First-principles data

Calculations on In<sub>2</sub>SiS<sub>3</sub> [No. 2] with r2SCAN+rVV10 yield an indium 5s occupation number per atom of 1.7, a centroid of the occupied In 5s PDOS (E<sub>VBM</sub> = 0) of -3.67 eV, an indium 5p occupation number per atom of 1.1, a silicon 3p occupation number per atom of 2.2, a sulfur 3p occupation number per atom of 4.6 and a centroid of the occupied S 3p PDOS (E<sub>VBM</sub> = 0) of -3.89 eV.
With SCAN, we obtain for TaSi<sub>3</sub>CGe<sub>3</sub> [No. 25] a volume per atom of 18.9 Å3/atom.
With r2SCAN+U, we obtain for PtNiNa<sub>2</sub>O<sub>4</sub> [No. 10] a total magnetic moment per atom of 0.00 μB/atom.
Calculations on a Ge-for-Si substitution in AgBa<sub>2</sub>Si<sub>3</sub> [No. 70] (32h site at (0.11, 0.3, 0.88), under the most favorable growth conditions for the defect) with r2SCAN with HSE06 band edges yield a defect formation energy at the valence band maximum (q = 0) of 0.07 eV.
Calculations on YSn3 [P4/mmm] with MS1 yield a volume per atom of 25.4 Å3/atom.
Calculations on CaSnB<sub>2</sub>O<sub>6</sub> [No. 148] (absolute temperature 600 K) with r2SCAN yield a lattice thermal conductivity along the a axis within a single 100 nm grain of 4.8 W/(m·K), a κ<sub>L</sub> ∥ b (within one 100 nm grain) of 4.8 W/(m·K) and a κ<sub>L</sub> along c in a single 100 nm grain of 2.6 W/(m·K).
With r2SCAN with HSE06 band edges, we obtain for a missing O atom in Sr<sub>2</sub>Ge<sub>3</sub>O<sub>8</sub> [No. 12] (8j site at (0.09, 0.22, 0.88), most favorable growth conditions for the defect) (remark: further charges may be stable) a defect formation energy at the valence band maximum (q = +2) of -4.08 eV, a defect formation energy at the valence band maximum (q = +1) of -0.98 eV and a defect formation energy at the valence band maximum (q = 0) of 1.44 eV.
With PET-OMat-S (machine-learned potential), we obtain for MoTi2SiC4 [P3m1] a bulk modulus of 177 GPa.
Calculations on MnCu<sub>2</sub>Cl<sub>4</sub> [No. 65] with r2SCAN+U yield an electron effective mass m<sub>e</sub>* along the a direction of 0.33 m₀, an electron effective mass along b of 0.36 m₀ and an effective mass of electrons along the crystallographic c axis of 0.39 m₀.
Calculations on Sr<sub>2</sub>Au<sub>4</sub>Ge<sub>3</sub>Bi [No. 115] with r2SCAN yield a worst-axis ρ<sub>0λ</sub> of 24.8 ×10⁻¹⁶ Ω m².
Calculations on B<sub>2</sub>O<sub>3</sub>-II with r2SCAN yield an E<sub>form</sub> of -2.53 eV/atom. Experiment gives B2O3 (hexagonal, P3121) a formation enthalpy of -1272 kJ/mol.
With r2SCAN+rVV10, we obtain for P21/c Pd7Se2(10-1) on Pm-3m CsPbF3(100) a smallest cross-interface atomic separation of 2.17 Å and a dipole-induced potential shift at the interface of 0.96 eV.
With r2SCAN with hybrid band edges, we obtain for amorphous Al<sub>0.8</sub>B<sub>0.2</sub>O<sub>1.09</sub>N<sub>0.27</sub> in contact with gallium nitride (remark: a learned potential made the glass) a valence band offset (hole barrier) of 0.663 eV.
With r2SCAN, we obtain for Mg<sub>23</sub>La<sub>6</sub>C [No. 225] a ħω_p of 1.8 eV, a square root of the mean-square Fermi velocity of 0.18 ×10⁶ m/s, a N_↑(E<sub>F</sub>) + N_↓(E<sub>F</sub>) of 0.91 per eV per atom, an Eliashberg coupling constant λ of 0.56, a transport EPC parameter of 0.55 and a phonon energy ħω where cumulative λ<sub>tr</sub>(ω) reaches λ<sub>tr</sub>/2 of 13 meV.
Calculations on GaRh<sub>4</sub>As [No. 26] with r2SCAN yield a reflectivity (450 nm) of 55 %, a reflectivity (550 nm) of 59 %, a reflectivity (633 nm) of 60 % and a reflectivity (650 nm) of 60 %.
With r2SCAN+rVV10, we obtain for Te substituting for B in AlB2-type VB2 [P6/mmm] (2.08% Te) a DOS within ~0.4 eV of E<sub>F</sub> of 0.427 states/eV per atom.
With r2SCAN, we obtain for NbHf<sub>3</sub>C<sub>2</sub>N<sub>2</sub> [No. 166] a density of states at the Fermi energy of 0.28 per eV per atom.
Calculations on MoInO<sub>4</sub> [No. 15] with r2SCAN+U yield a Pugh's ratio B/G of 2.80, a longitudinal sound velocity of 6.02 km/s, a transverse sound velocity of 2.96 km/s, an average sound speed v<sub>avg</sub> of 3.33 km/s, a Debye characteristic temperature of 439 K and a minimum phonon thermal conductivity of 1.3 W/(m·K).
Calculations on NiZn4 [I4/m] with r2SCAN yield an unscreened Drude plasma energy of 6.47 eV, a lowest bare plasma energy over all polarisations of 6.34 eV, a ħω of the lowest plasmon of 13.16 eV, a plasmonic quality factor −ε<sub>1</sub>/ε<sub>2</sub> at 633 nm of 0.28, a solar absorptivity of the opaque material of 31 % and a visible transmittance T<sub>vis</sub> at a film thickness of 10 nm of 16 %.
With TASK, we obtain for TaCsN<sub>2</sub>O<sub>8</sub> [No. 12] an absorption edge at α = 10 μm⁻¹ of 4.266 eV, an optical reflectance for 589 nm light of 9.466 %, an index of refraction n for 589 nm light of 1.889, a k (589 nm) of 0.000, an index of refraction n for 193 nm light of 1.551 and a k (193 nm) of 0.417.
With r2SCAN, we obtain for Y2HfO5 [Cmcm] a shear modulus of elasticity of 51.5 GPa, an E of 139 GPa, a Poisson ratio (ν) of 0.35, a ρ of 5.84 g cm⁻³, a bulk modulus (K) of 153 GPa and a universal anisotropy index A^U of 2.3.
Calculations on PdMo [No. 51] with PBEsol+DMFT yield a maximum dynamically screened moment of a d shell in the paramagnetic state of 0.120 Bohr magnetons, a max. d-shell μ<sub>inst</sub> of 1.787 Bohr magnetons and a quasiparticle mass renormalisation of 1.133.
With r2SCAN+rVV10, we obtain for Na6SbP [P-6m2] an E<sub>hull</sub> of 19 meV per atom, a cohesive energy per atom of 2.14 eV/atom, a ρ of 2.33 g cm⁻³ and a formation enthalpy with spin-orbit coupling of -0.493 eV/atom.
With r2SCAN+rVV10 shifted to the HSE06 gap, we obtain for C<sub>5</sub>H<sub>8</sub>N<sub>4</sub>O<sub>6</sub> [No. 2] an E<sub>onset</sub> (direct absorption, α = 1/μm) of 3.19 eV, a computed offset of the absorption onset above the band gap of 0.03 eV, an E<sub>onset</sub> (direct absorption, α = 10/μm) of 3.22 eV, an α<sub>dir</sub>(589 nm) of 0.00 per μm and an ideal solar cell efficiency η (thickness L = 0.5 μm, direct absorption) of 2.8 %.